## NASICON-type magnesium titanium phosphate, valence-band holes
HSE06 with spin–orbit coupling results
highest power factor normalised by the relaxation time at 300 K: 7.3 ×10¹⁰ W/(m K² s)
highest power factor normalised by the relaxation time at 600 K: 10 ×10¹⁰ W/(m K² s)
highest power factor normalised by the relaxation time at 900 K: 11 ×10¹⁰ W/(m K² s)

## rock-salt silver fluoride, electron transport
r2SCAN with spin–orbit coupling results
remark: The undoped crystal's own electrons and holes change the coefficient by 10 μV/K or more up to 10²⁰ per cm³ at 300 K, up to 10²⁰ at 600 K and up to 10²⁰ at 900 K, and the second set's often at heavier doping and lower temperature too. Those values, of which some even have their sign reversed, hang on the overlap, and on giving electrons and holes the same relaxation time. r2SCAN can close a real gap. HSE06 gives these bands a gap of 1.31 eV
highest power factor normalised by the relaxation time at 300 K: 1.7 ×10¹⁰ W/(m K² s)
highest power factor normalised by the relaxation time at 600 K: 5.0 ×10¹⁰ W/(m K² s)
highest power factor normalised by the relaxation time at 900 K: 8.8 ×10¹⁰ W/(m K² s)

## RuSi2 (Cmce), electron transport
r2SCAN with spin–orbit coupling results
remark: The undoped crystal's own electrons and holes change the coefficient by 10 μV/K or more up to 10¹⁸ per cm³ at 600 K and up to 10¹⁹ at 900 K, and the second set's often at heavier doping and lower temperature too. Those values, of which some even have their sign reversed, hang on the gap, and on giving electrons and holes the same relaxation time. HSE06 gives these bands a gap of 1.13 eV
highest power factor normalised by the relaxation time at 300 K: 21 ×10¹⁰ W/(m K² s)
highest power factor normalised by the relaxation time at 600 K: 39 ×10¹⁰ W/(m K² s)
highest power factor normalised by the relaxation time at 900 K: 48 ×10¹⁰ W/(m K² s)

## BaZnTe2O7 (Ama2), electron transport
HSE06 with spin–orbit coupling results
highest power factor normalised by the relaxation time at 300 K: 12 ×10¹⁰ W/(m K² s)
highest power factor normalised by the relaxation time at 600 K: 20 ×10¹⁰ W/(m K² s)
highest power factor normalised by the relaxation time at 900 K: 27 ×10¹⁰ W/(m K² s)

## MgHfPt2Sb2 (I-42d), holes
HSE06 with spin–orbit coupling results
highest power factor normalised by the relaxation time at 300 K: 3.9 ×10¹⁰ W/(m K² s)
highest power factor normalised by the relaxation time at 600 K: 13 ×10¹⁰ W/(m K² s)
highest power factor normalised by the relaxation time at 900 K: 27 ×10¹⁰ W/(m K² s)

## La2Ti3O9 (C2/m), electrons
r2SCAN with spin–orbit coupling results
highest power factor normalised by the relaxation time at 300 K: 11 ×10¹⁰ W/(m K² s)
highest power factor normalised by the relaxation time at 600 K: 25 ×10¹⁰ W/(m K² s)
highest power factor normalised by the relaxation time at 900 K: 36 ×10¹⁰ W/(m K² s)

## SrPtGe (P213), valence-band holes
HSE06 with spin–orbit coupling results
highest power factor normalised by the relaxation time at 300 K: 0.89 ×10¹⁰ W/(m K² s)
highest power factor normalised by the relaxation time at 600 K: 3.3 ×10¹⁰ W/(m K² s)
highest power factor normalised by the relaxation time at 900 K: 6.7 ×10¹⁰ W/(m K² s)

## rubidium hexafluoroscandate (Fm-3m), electron transport
HSE06 with spin–orbit coupling results
highest power factor normalised by the relaxation time at 300 K: 3.1 ×10¹⁰ W/(m K² s)
highest power factor normalised by the relaxation time at 600 K: 8.5 ×10¹⁰ W/(m K² s)
highest power factor normalised by the relaxation time at 900 K: 17 ×10¹⁰ W/(m K² s)